Simulation summary

Formula & Symmetry & Functional & Remark & Result \\
\hline
Ca5Mg & P4/mmm & DFT (LDA) & doubtful: it relaxed to a cell whose proportions differ from the given one's by over 8% & unit cell volume 208.3 Å³; number of atoms in the cell 6; volume per atom 34.71 Å³ \\
PrNi$_5$ & P6/mmm, No. 191 & DFT (LDA) & - & unit-cell volume 78.78 Å³; number of atoms in the cell 6; volume per atom 13.13 Å³ \\
SnReSe$_2$Te$_2$ & Pm, No. 6 & r2SCAN+rVV10 & - & unit cell volume 154.6 Å³; number of atoms in the cell 6 \\
Sc$_2$Ag$_2$Zn$_{15}$ & R-3m, No. 166 & DFT-r2SCAN & - & cell volume V (hexagonal axes, 57 atoms) 871.0 Å³ \\
TaP & P-6m2, No. 187 & DFT-PBE & - & volume of the unit cell (2 atoms) 31.85 Å³ \\
Al3P2As & Imm2 & PET-OMat-S (machine-learned potential) & - & cell volume V 260.5 Å³; number of formula units Z 2 \\
PtAg$_3$Zn$_4$ & P4/mmm, No. 123 & PET-OMat-S (machine-learned potential) & doubtful: it relaxed to a cell whose proportions differ from the given one's by over 8% & unit cell volume (8 atoms) 126.7 Å³ \\
GeTe$_2$ & C2/c, No. 15 & DFT-PBEsol & - & cell volume 404.7 Å³; number of formula units Z 4 \\